* BeMgSe2 [Cm]: r²SCAN C11 113 GPa, C12 27.6 GPa, C13 45.9 GPa, C22 106 GPa, C23 42.3 GPa, C33 109 GPa
* SnMnBa2O6 [Fm-3m]: r²SCAN+U C11 295 GPa, C12 96.3 GPa, C44 118 GPa
* ZnAgCuSc [F-43m]: r²SCAN C11 121 GPa, C12 95.7 GPa, C44 34.3 GPa
* SrLa3Zn2 [P4/mmm]: r²SCAN C11 56.1 GPa, C12 23.5 GPa, C13 19.9 GPa, C33 36.7 GPa, C44 17.7 GPa, C66 23.4 GPa
* Ca2TeO5 [C2/c]: r²SCAN C46 1.8 GPa
* Co3Sb4O6F6 [R3]: r²SCAN+U and HSE06 C11 107 GPa, C12 46.5 GPa, C13 55.3 GPa, C33 117 GPa, C44 25.0 GPa, C14 -3.4 GPa
* MnS3O9 [Cc]: r²SCAN+U and HSE06 C44 13.5 GPa, C55 12.2 GPa, C66 8.9 GPa, C15 2.2 GPa, C25 3.8 GPa, C35 4.3 GPa
* GaAuV4C2 [P-6m2]: r²SCAN C11 360 GPa, C12 104 GPa, C13 129 GPa, C33 341 GPa, C44 104 GPa
* BaP4O11 [P2_1/c]: r²SCAN C11 36.5 GPa, C12 11.2 GPa, C13 42.9 GPa, C22 35.5 GPa, C23 12.5 GPa, C33 51.9 GPa
* ZnIrNiCa2 [Imm2]: r²SCAN C44 27.8 GPa, C55 50.2 GPa, C66 35.4 GPa
* Au2ZnSn [Pmmn]: r²SCAN (remark: elastically unstable) C44 26.9 GPa, C55 -7.4 GPa, C66 49.2 GPa
* RuNi3La2Sb4 [P-4m2]: r²SCAN C11 152 GPa, C12 82.4 GPa, C13 85.1 GPa, C33 162 GPa, C44 49.2 GPa, C66 50.1 GPa
* CuFeCr4Se8 [F-43m]: r²SCAN C11 118 GPa, C12 57.9 GPa, C44 39.5 GPa
* AuAg3Pd2 [Cmmm]: r²SCAN C11 165 GPa, C12 118 GPa, C13 122 GPa, C22 163 GPa, C23 125 GPa, C33 163 GPa
* Y2Fe2CP2 [C2/m]: r²SCAN C11 218 GPa, C12 48.3 GPa, C13 20.2 GPa, C22 258 GPa, C23 83.4 GPa, C33 168 GPa
* Sc3AsPO [P2_1/m]: r²SCAN C11 138 GPa, C12 62.5 GPa, C13 47.2 GPa, C22 187 GPa, C23 33.6 GPa, C33 159 GPa
* Ca5LaAg6 [Cmmm]: r²SCAN C44 20.2 GPa, C55 19.3 GPa, C66 15.3 GPa
* HoCrO4 (holmium chromate) [I4_122]: r²SCAN+U C11 245 GPa, C12 66.7 GPa, C13 94.5 GPa, C33 331 GPa, C44 53.1 GPa, C66 18.6 GPa
* monoclinic Cu2SiS3 [Cc]: r²SCAN C11 152 GPa, C12 60.2 GPa, C13 51.9 GPa, C22 157 GPa, C23 53.7 GPa, C33 157 GPa
* Ba2CaCuGa2F14 [C2/c]: r²SCAN C44 30.5 GPa, C55 26.0 GPa, C66 33.1 GPa, C15 -3.9 GPa, C25 -3.2 GPa, C35 1.5 GPa
* V3B4 [Immm]: r²SCAN C44 239 GPa, C55 246 GPa, C66 279 GPa
* La2AsN [P2/c]: r²SCAN+rVV10 C46 1.6 GPa
* BaSrNi2As4 [Amm2]: r²SCAN C11 130 GPa, C12 55.7 GPa, C13 48.4 GPa, C22 114 GPa, C23 46.2 GPa, C33 137 GPa
* Ti3Ni4Sb4 [I-42m]: r²SCAN C11 216 GPa, C12 83.7 GPa, C13 80.9 GPa, C33 209 GPa, C44 69.4 GPa, C66 74.0 GPa
* Ge3O4 [Pbam]: r²SCAN C44 22.5 GPa, C55 51.2 GPa, C66 56.5 GPa
* CdAg2SiTeSe3 [Cm]: r²SCAN+rVV10 and r²SCAN C11 78.4 GPa, C12 32.8 GPa, C13 44.4 GPa, C22 68.2 GPa, C23 41.5 GPa, C33 61.3 GPa
* GaCoBi2O6 [Cm]: r²SCAN+U C44 13.1 GPa, C55 43.6 GPa, C66 99.8 GPa, C15 -31.9 GPa, C25 -13.2 GPa, C35 -18.4 GPa
* cryolite (trisodium hexafluoroaluminate): r²SCAN C44 34.2 GPa, C55 27.5 GPa, C66 35.2 GPa, C15 -1.7 GPa, C25 -6.7 GPa, C35 11.4 GPa
* In3La2Si2 [C2/m]: r²SCAN C46 -0.5 GPa
* C14H18O2 [P-1]: r²SCAN+rVV10 C24 -0.2 GPa, C25 -0.2 GPa, C26 0.6 GPa, C34 -1.5 GPa, C35 0.5 GPa, C36 -1.3 GPa
* Al5Ga3Ba2 [P-4m2]: r²SCAN C11 97.7 GPa, C12 29.6 GPa, C13 33.0 GPa, C33 108 GPa, C44 41.2 GPa, C66 40.7 GPa
* AuTeSe4 [C2/m]: r²SCAN+rVV10 (remark: elastically unstable) C44 28.3 GPa, C55 19.8 GPa, C66 1.8 GPa, C15 -3.5 GPa, C25 17.2 GPa, C35 20.1 GPa